r²SCAN run on cubic magnesium hexafluorozirconate finished: electric field gradient V_zz at Mg = 0.00 ×10²¹ V/m², electric field gradient V_zz at Zr = 0.00 ×10²¹ V/m², electric field gradient V_zz at F = 5.47 ×10²¹ V/m², asymmetry parameter of the electric field gradient at F = 0.00
r²SCAN run on Co2Gd3Ge3 (Cmcm) finished: electric field gradient V_zz at Co = 4.94 ×10²¹ V/m², asymmetry parameter of the electric field gradient at Co = 0.86, abs(C_Q) for Co = 50.1 MHz, highest Co NQR frequency = 9.90 MHz
r²SCAN run on ZrTh2Ca3P6 (C2/m) finished: electric field gradient V_zz at Th = 6.03 ×10²¹ V/m², asymmetry parameter of the electric field gradient at Th = 0.08, abs(C_Q) for Th = 454 MHz, highest Th NQR frequency = 136 MHz, electric field gradient V_zz at Zr = -0.41 ×10²¹ V/m², asymmetry parameter of the electric field gradient at Zr = 0.90
r²SCAN run on double perovskite OsLa2LiO6 finished: electric field gradient V_zz at Li = -0.034 ×10²¹ V/m², abs(C_Q) for Li = 0.033 MHz, highest Li NQR frequency = 0.017 MHz, electric field gradient V_zz at La = -10.3 ×10²¹ V/m², asymmetry parameter of the electric field gradient at La = 0.49
r²SCAN run on CoMnSrP2 (I-4m2) finished: electric field gradient V_zz at P = 1.75 ×10²¹ V/m², asymmetry parameter of the electric field gradient at P = 0.38
r²SCAN run on Sc2MgGeC (P4/mmm) finished: electric field gradient V_zz at Sc = -12.4 ×10²¹ V/m², asymmetry parameter of the electric field gradient at Sc = 0.08, abs(C_Q) for Sc = 65.9 MHz, highest Sc NQR frequency = 14.1 MHz, electric field gradient V_zz at Mg = -5.08 ×10²¹ V/m², asymmetry parameter of the electric field gradient at Mg = 0.00
r²SCAN run on Zn3AuIr2Zr3 (P-62m) finished: electric field gradient V_zz at Zr = 5.86 ×10²¹ V/m², asymmetry parameter of the electric field gradient at Zr = 0.41, abs(C_Q) for Zr = 24.9 MHz, highest Zr NQR frequency = 7.26 MHz, electric field gradient V_zz at Zn = 3.33 ×10²¹ V/m², asymmetry parameter of the electric field gradient at Zn = 0.59
r²SCAN run on RhNb2Ti3 (Cmmm) finished: electric field gradient V_zz at Rh = -0.92 ×10²¹ V/m², asymmetry parameter of the electric field gradient at Rh = 0.41
r2SCAN+rVV10 run on C9H13NO2S (P21) finished: electric field gradient V_zz at N = -9.61 ×10²¹ V/m², asymmetry parameter of the electric field gradient at N = 0.36, abs(C_Q) for N = 4.75 MHz, highest N NQR frequency = 3.99 MHz, electric field gradient V_zz at S = 3.57 ×10²¹ V/m², asymmetry parameter of the electric field gradient at S = 0.49
r2SCAN+rVV10 run on Mn2AgGeTe4 (I-42m) finished: electric field gradient V_zz at Ag = 1.57 ×10²¹ V/m², asymmetry parameter of the electric field gradient at Ag = 0.00, electric field gradient V_zz at Mn = 0.92 ×10²¹ V/m², asymmetry parameter of the electric field gradient at Mn = 0.00, abs(C_Q) for Mn = 7.36 MHz, highest Mn NQR frequency = 2.21 MHz
r2SCAN+rVV10 run on NiTeSe2 (P21) finished: electric field gradient V_zz at Ni = -11.3 ×10²¹ V/m², asymmetry parameter of the electric field gradient at Ni = 0.06, abs(C_Q) for Ni = 44.1 MHz, highest Ni NQR frequency = 22.1 MHz, electric field gradient V_zz at Te = -60.3 ×10²¹ V/m², asymmetry parameter of the electric field gradient at Te = 0.25
r2SCAN+rVV10 run on Bi2O2ICl (P4mm) finished: electric field gradient V_zz at O = 0.98 ×10²¹ V/m², asymmetry parameter of the electric field gradient at O = 0.56, abs(C_Q) for O = 0.609 MHz, highest O NQR frequency = 0.173 MHz, electric field gradient V_zz at I = 3.15 ×10²¹ V/m², asymmetry parameter of the electric field gradient at I = 0.00
r2SCAN+rVV10 run on CsTe3Se (P-1) finished: electric field gradient V_zz at Cs = -4.49 ×10²¹ V/m², asymmetry parameter of the electric field gradient at Cs = 0.62, abs(C_Q) for Cs = 0.373 MHz, highest Cs NQR frequency = 0.077 MHz, electric field gradient V_zz at Se = 51.9 ×10²¹ V/m², asymmetry parameter of the electric field gradient at Se = 0.58
r2SCAN+rVV10 run on ScBi2Cs3S6 (C2/m) finished: electric field gradient V_zz at Bi = -0.91 ×10²¹ V/m², asymmetry parameter of the electric field gradient at Bi = 0.31, abs(C_Q) for Bi = 9.31 MHz, highest Bi NQR frequency = 1.54 MHz, electric field gradient V_zz at Sc = 0.90 ×10²¹ V/m², asymmetry parameter of the electric field gradient at Sc = 0.28
r²SCAN run on CrP2F (Cmcm) finished: electric field gradient V_zz at Cr = -3.74 ×10²¹ V/m², asymmetry parameter of the electric field gradient at Cr = 0.34, abs(C_Q) for Cr = 13.6 MHz, highest Cr NQR frequency = 6.92 MHz, electric field gradient V_zz at P = -9.54 ×10²¹ V/m², asymmetry parameter of the electric field gradient at P = 0.46
r²SCAN run on Ca4Sr5Ba4 (I4/m) finished: electric field gradient V_zz at Ba = -3.79 ×10²¹ V/m², asymmetry parameter of the electric field gradient at Ba = 0.71, abs(C_Q) for Ba = 21.6 MHz, highest Ba NQR frequency = 11.7 MHz, electric field gradient V_zz at Ca = 0.43 ×10²¹ V/m², asymmetry parameter of the electric field gradient at Ca = 0.29
r²SCAN run on BaPtCm2O5 (P4/mbm) finished: electric field gradient V_zz at Ba = -4.85 ×10²¹ V/m², asymmetry parameter of the electric field gradient at Ba = 0.00, abs(C_Q) for Ba = 27.7 MHz, highest Ba NQR frequency = 13.8 MHz
r²SCAN run on Be5Ni6B (Cmmm) finished: electric field gradient V_zz at B = -0.09 ×10²¹ V/m², asymmetry parameter of the electric field gradient at B = 0.31, abs(C_Q) for B = 0.090 MHz, highest B NQR frequency = 0.046 MHz
r2SCAN+U run on Cr2P3O11 (C2/c) finished: electric field gradient V_zz at Cr = 2.43 ×10²¹ V/m², asymmetry parameter of the electric field gradient at Cr = 0.22, abs(C_Q) for Cr = 8.81 MHz, highest Cr NQR frequency = 4.44 MHz
r²SCAN run on ScRuCu4 (F-43m) finished: electric field gradient V_zz at Sc = 0.00 ×10²¹ V/m², electric field gradient V_zz at Ru = 0.00 ×10²¹ V/m², electric field gradient V_zz at Cu = -0.62 ×10²¹ V/m², asymmetry parameter of the electric field gradient at Cu = 0.00, abs(C_Q) for Cu = 3.31 MHz, highest Cu NQR frequency = 1.66 MHz
r²SCAN run on CuLa3O6 (Cmc21) finished: electric field gradient V_zz at Cu = -8.79 ×10²¹ V/m², asymmetry parameter of the electric field gradient at Cu = 0.29, abs(C_Q) for Cu = 46.8 MHz, highest Cu NQR frequency = 23.7 MHz
r²SCAN run on Zr5CP3 (P63/mcm) finished: electric field gradient V_zz at C = -0.77 ×10²¹ V/m², asymmetry parameter of the electric field gradient at C = 0.00, electric field gradient V_zz at P = 3.47 ×10²¹ V/m², asymmetry parameter of the electric field gradient at P = 0.49
r²SCAN run on Sn5MgCa (Cmmm) finished: electric field gradient V_zz at Ca = 1.63 ×10²¹ V/m², asymmetry parameter of the electric field gradient at Ca = 0.26, abs(C_Q) for Ca = 1.61 MHz, highest Ca NQR frequency = 0.343 MHz, electric field gradient V_zz at Mg = -0.71 ×10²¹ V/m², asymmetry parameter of the electric field gradient at Mg = 0.55
r2SCAN+rVV10 run on C14H14F2N2NiO10S2 (P-1) finished: electric field gradient V_zz at F = 27.2 ×10²¹ V/m², asymmetry parameter of the electric field gradient at F = 0.21